Calculated properties

With r2SCAN, we obtain for NbWNi6 (Pmm2) a modulus of rigidity (G) of 96 GPa and a modulus of elasticity in tension of 255 GPa.
With r2SCAN, we obtain for KCu2Se2 (I4/mmm, tetragonal) a worst-axis resistivity scaling figure of merit ρ_0 × λ of 102 ×10⁻¹⁶ Ω m².
With r²SCAN+rVV10, we obtain for K2Tl3InCl6 (C2/m, monoclinic) an energy above hull (E_hull) of 46 meV per atom, a cohesive energy per atom of 3.12 eV per atom, a density of 4.48 g/cm^3 and a ΔE_f with SOC of -1.457 eV per atom.
Calculations on La2Co2GaC (Immm, orthorhombic) with r2SCAN yield a modulus of rigidity (G) of 30.3 GPa, a modulus of elasticity in tension of 81.7 GPa, a Poisson's ratio ν of 0.35, a density of 6.99 g/cm^3, a bulk modulus of 85.2 GPa and a universal anisotropy index A^U of 3.1.
With G0W0 from r²SCAN, we obtain for Ca3Ga2N4 (C2/c, monoclinic) a calculated G₀W₀ quasiparticle band gap of 3.48 eV.
With r²SCAN+U, we obtain for Na4NiRhO6 (C2, monoclinic) an energy above hull (E_hull) of 26 meV per atom and a density of 4.49 g/cm^3.
With r2SCAN, we obtain for D8m W5Si3 an average Bader volume of W of 15.0 Å³ and an average Bader volume of Si of 13.1 Å³.
Calculations on alpha-VIr (-1% [100] uniaxial strain) with PBEsol (remark: without LO-TO splitting) yield a top zone-centre optical mode of 344 cm-1.
Calculations on the (112) surface plane of BaC4O4 (I4/mcm, tetragonal) (O termination above CO2) with r2SCAN yield a calculated energy gap at the surface of 2.45 eV.
Calculations on O migration by the vacancy mechanism in SrGa12O19 (P63/mmc) (charge: -2, path: the easiest) with r²SCAN on a learned potential's paths yield a barrier height for migration of 1.13 eV.
With r2SCAN, we obtain for Ti2MoGe6 (C222, orthorhombic) an average volume per atom of 15 Å^3/atom.
Calculations on the (10-11) surface of YAgCdF6 (P-6) with r2SCAN (remark: may be polar) yield a surface energy γ of 0.7 J/m².